Q: What does r²SCAN+rVV10 give for the 121Sb Mössbauer parameters of K3Pu2SbTe6 in C2/m?
A: The chemical isomer shift of antimony with respect to InSb is -7.16 mm/s, the Sb quadrupole coupling constant is 1.72 mm/s, the EFG V_zz (Sb) is -3.92 ×10²¹ V/m² and the EFG asymmetry parameter η at the Sb site is 0.20.